## Cs2CrH5 in P4/mmm
DFT-r2SCAN results
Bader partial charge averaged over Cs sites: 0.80 e
Bader partial charge averaged over Cr sites: 1.29 e
Bader partial charge averaged over H sites: -0.58 e

## HfNiZnO4 in Imma
r²SCAN+U results
Bader partial charge averaged over Zn sites: 1.34 e
Bader partial charge averaged over Ni sites: 1.30 e
Bader partial charge averaged over Hf sites: 2.68 e
Bader partial charge averaged over O sites: -1.33 e

## SrAg2Cs3Br9 in P-3m1
r²SCAN+rVV10 results
Bader partial charge averaged over Cs sites: 0.87 e
Bader partial charge averaged over Ag sites: 0.68 e
Bader partial charge averaged over Sr sites: 1.54 e
Bader partial charge averaged over Br sites: -0.61 e

## PdAuZn in Cm
DFT-r2SCAN results
Bader partial charge averaged over Pd sites: -0.24 e
Bader partial charge averaged over Au sites: -0.35 e
Bader partial charge averaged over Zn sites: 0.59 e

## C12H12Br2CdN2 in C2/c
r²SCAN+rVV10 results
Bader partial charge averaged over N sites: -1.33 e
Bader partial charge averaged over H sites: 0.06 e
Bader partial charge averaged over Cd sites: 1.15 e
Bader partial charge averaged over C sites: 0.17 e
Bader partial charge averaged over Br sites: -0.63 e

## YCe2Li3Se6 in C2/m
DFT-r2SCAN results
Bader partial charge averaged over Li sites: 0.91 e
Bader partial charge averaged over Ce sites: 1.80 e
Bader partial charge averaged over Y sites: 1.96 e
Bader partial charge averaged over Se sites: -1.38 e

## Al3AcSrO7 in Cmm2
DFT-r2SCAN results
Bader partial charge averaged over Sr sites: 1.65 e
Bader partial charge averaged over Al sites: 2.55 e
Bader partial charge averaged over Ac sites: 2.34 e
Bader partial charge averaged over O sites: -1.66 e

## Al2IrSr in R3m
DFT-r2SCAN results
Bader partial charge averaged over Sr sites: 1.37 e
Bader partial charge averaged over Ir sites: -4.33 e
Bader partial charge averaged over Al sites: 1.48 e